Simulation summary

formula	space group	case	theory	remark	highest-frequency Γ mode without LO–TO splitting [cm⁻¹]
Sr-Mg-Al compound SrMgAl	#129	-	DFT (PBEsol)	without LO-TO splitting	247
BeS4TeZn4	#160	-	hybrid DFT (HSE06)	without LO-TO splitting	601
SSc2Se2	#12	-	DFT (r2SCAN)	without LO-TO splitting	345
HgO	P3221	+4.5% biaxial strain in the (11-20) plane, other dimensions held	BLYP+D3	without LO-TO splitting	514
Sc-Zr-In compound ScZrIn	#194	-	PET-OMat-S (machine-learned potential)	without LO-TO splitting	223
CaPtAs2O8	C2/m	+2% biaxial strain in the (001) plane	DFT (PBEsol)	without LO-TO splitting	915
cesium zinc indium chloride CsZnInCl6	#149	-	DFT (r2SCAN)	without LO-TO splitting	279
H4I2MgO2	#12	-	r2SCAN+D3(BJ)	without LO-TO splitting	3574
C2N2TiW3	#156	-	PET-OMat-S (machine-learned potential)	without LO-TO splitting	707
Pt-Al compound Pt2Al3	#164	+1.2% uniaxial strain along [0001]	DFT (PBEsol)	without LO-TO splitting	345
lutetium hafnium niobium oxide LuHfNbO6	#163	-	DFT (PBEsol)	without LO-TO splitting	717
Ba-Mg-Ga compound BaMgGa	#129	-	DFT (PBEsol)	without LO-TO splitting	226
BaAu2	P6/mmm	on the lattice of BaCu2	DFT (PBEsol)	without LO-TO splitting	224
hafnium tin arsenide Hf6Sn2As	#189	-	PET-OMat-S (machine-learned potential)	without LO-TO splitting	262
CsHO	#36	-	DFT (r2SCAN)	doubtful: two programs disagree under PBEsol; without LO-TO splitting	3623
BaGePRh2	#107	-	PET-OMAD-S (machine-learned potential)	without LO-TO splitting	340